Simulation summary

PBEsol+D3(BJ) predicts that Ba4N2S [Fd-3m] has a volume of the conventional unit cell (56 atoms) of 1644 Å³ and a volume per atom of 29.35 Å³.

GGA-PBEsol predicts that BeZn5Se6 [P3m1] has a unit cell volume of 257.6 Å³, a number of formula units Z of 1 and a volume per atom of 21.46 Å³.

PET-OMat-S (machine-learned potential) predicts that TaNiAl [Imma] has a conventional cell volume of 168.7 Å³, a number of formula units Z of 4 and a volume per atom of 14.05 Å³.

GGA-PBEsol predicts that PbBeZn2S4 [P3m1] has a unit cell volume of 164.9 Å³ and a number of formula units Z of 1.